At the r2SCAN level, Nb3Cr8Al (space group R3m) shows a PDOS(E_F) of niobium 4d orbitals per eV per atom of Nb of 0.39, a PDOS(E_F) of chromium 3d orbitals per eV per atom of Cr of 0.60 and a PDOS(E_F) of aluminum 3p orbitals per eV per atom of Al of 0.082.
According to r2SCAN+rVV10, Tl2In2Se3 (space group C2/m) has a PDOS(E_F) of thallium 6s orbitals per eV per atom of Tl of 0.001, a PDOS(E_F) of thallium 6p orbitals per eV per atom of Tl of 0.013, a PDOS(E_F) of indium 5s orbitals per eV per atom of In of 0.001, a PDOS(E_F) of indium 5p orbitals per eV per atom of In of 0.006 and a PDOS(E_F) of selenium 4p orbitals per eV per atom of Se of 0.003.
At the r2SCAN level, Sc3Ru (space group Cmcm) shows a PDOS(E_F) of scandium 3d orbitals per eV per atom of Sc of 0.82 and a PDOS(E_F) of ruthenium 4d orbitals per eV per atom of Ru of 0.30.
At the r2SCAN level, Ag2Sn (space group C2/m) shows a PDOS(E_F) of silver 4d orbitals per eV per atom of Ag of 0.051, a PDOS(E_F) of tin 5s orbitals per eV per atom of Sn of 0.076 and a PDOS(E_F) of tin 5p orbitals per eV per atom of Sn of 0.49.
According to r2SCAN, Rh4Ir5 (space group I4/mmm) has a PDOS(E_F) of rhodium 4d orbitals per eV per atom of Rh of 0.84 and a PDOS(E_F) of iridium 5d orbitals per eV per atom of Ir of 0.87.
According to r2SCAN, Ca8ZnSn2 (space group C2/m) has a PDOS(E_F) of calcium 3d orbitals per eV per atom of Ca of 0.36, a PDOS(E_F) of zinc 3d orbitals per eV per atom of Zn of 0.007, a PDOS(E_F) of tin 5s orbitals per eV per atom of Sn of 0.006 and a PDOS(E_F) of tin 5p orbitals per eV per atom of Sn of 0.12.
According to r2SCAN, Ti3CuGa2 (space group P4/mmm) has a PDOS(E_F) of titanium 3d orbitals per eV per atom of Ti of 0.75, a PDOS(E_F) of copper 3d orbitals per eV per atom of Cu of 0.13, a PDOS(E_F) of gallium 4s orbitals per eV per atom of Ga of 0.011 and a PDOS(E_F) of gallium 4p orbitals per eV per atom of Ga of 0.13.
According to r2SCAN, MgPdZn2 (space group I4/mmm) has a PDOS(E_F) of palladium 4d orbitals per eV per atom of Pd of 0.10 and a PDOS(E_F) of zinc 3d orbitals per eV per atom of Zn of 0.004.